DFT results

tetragonal Rb4VS4 (rubidium vanadium sulfide) in P42/nmc by r2SCAN+rVV10 => valence-band hole effective mass within the ab plane 9.5 mₑ, c-axis hole mass m_h,c 9.9 mₑ
K2NpI4Cl2 in C2/m by r2SCAN+rVV10 => effective hole mass parallel to b 1.7 mₑ, m_h at 9° to the (001) plane normal 1.7 mₑ, m_h* (9° from a) 18 mₑ
hexagonal Sr4Zn3F14 (strontium zinc fluoride) in P-62m by r²SCAN => valence-band hole effective mass within the ab plane 16 mₑ, c-axis hole mass m_h,c 12 mₑ
C4N2S2BrCl in Pnma by r2SCAN+rVV10 => effective hole mass parallel to b 2.4 mₑ, c-axis hole mass m_h,c 2.5 mₑ, effective hole mass parallel to a 3.1 mₑ
TiTaO4 in I41md by r2SCAN+U => valence-band hole effective mass within the ab plane 3.3 mₑ
ScI2Br in Immm by r2SCAN+rVV10 => effective hole mass parallel to b 0.66 mₑ, c-axis hole mass m_h,c 0.88 mₑ, effective hole mass parallel to a 1.4 mₑ
orthorhombic TlBeCrS3 (thallium beryllium chromium sulfide) in Cmcm by r²SCAN => c-axis hole mass m_h,c 0.47 mₑ, effective hole mass parallel to b 0.47 mₑ, effective hole mass parallel to a 1.6 mₑ
MnTa2O6 in P-31m by r2SCAN+U => valence-band hole effective mass within the ab plane 2.9 mₑ, c-axis hole mass m_h,c 6.6 mₑ